Computed values

Calculations on orthorhombic HgLa3O (Imma) with r2SCAN, with independent particles yield an extinction coefficient k of the film at 365 nm of 1.76 and an optical constant n of the film at a wavelength of 365 nm of 1.63. With r2SCAN+rVV10 with the gap of HSE06, with independent particles, we obtain for trigonal NiSrTeO6 (P312) an extinction coefficient k of the film at 365 nm of 0.14 and an optical constant n of the film at a wavelength of 365 nm of 2.75.